Calculated properties

ScAuLiAl [F-43m]
functional: hybrid DFT (HSE06)
cell volume: 262.6 Å³
number of atoms in the cell: 16

chalcopyrite CdSiAs2
functional: WC
cell volume (Z = 4): 386.8 Å³
volume per atom: 24.18 Å³

6H-SiC [P63mc]
functional: GFN1-xTB (tight binding)
cell volume V (12 atoms): 135.4 Å³

pyrite-type PtP2 [Pa-3]
functional: DFT (PBEsol)
cell volume V: 184.5 Å³
number of formula units Z: 4